DFT results

spinel Rh2CdO4, 600 K | r²SCAN | wavenumber below which vibrational modes carry 50% of the heat current: 68 1/cm | wavenumber below which vibrational modes carry 90% of the heat current: 248 1/cm
Ba2MnAs2 (space group Ibam), at 600 K | r2SCAN+rVV10 | wavenumber below which vibrational modes carry 50% of the heat current: 36 1/cm | wavenumber below which vibrational modes carry 90% of the heat current: 90 1/cm
AlFeSm3S7 (space group P63, #173), 300 K | r²SCAN | wavenumber below which vibrational modes carry 50% of the heat current: 33 1/cm | wavenumber below which vibrational modes carry 90% of the heat current: 151 1/cm
CaGeS2 (space group Pmc21, #26), 600 K | r²SCAN | wavenumber below which vibrational modes carry 50% of the heat current: 68 1/cm | wavenumber below which vibrational modes carry 90% of the heat current: 210 1/cm
Mg7SiN6 (space group Ibam, #72), 300 K | r²SCAN | wavenumber below which vibrational modes carry 50% of the heat current: 89 1/cm | wavenumber below which vibrational modes carry 90% of the heat current: 253 1/cm
BaIn2As2 (space group P2/m), at 600 K | r2SCAN+rVV10 | wavenumber below which vibrational modes carry 50% of the heat current: 34 1/cm | wavenumber below which vibrational modes carry 90% of the heat current: 83 1/cm
perovskite TcCaO3, 600 K | r²SCAN | wavenumber below which vibrational modes carry 50% of the heat current: 92 1/cm | wavenumber below which vibrational modes carry 90% of the heat current: 333 1/cm
Ba2FeTaO6 (barium iron tantalate) (space group Fm-3m, #225), 300 K | r2SCAN+U | wavenumber below which vibrational modes carry 50% of the heat current: 82 1/cm | wavenumber below which vibrational modes carry 90% of the heat current: 311 1/cm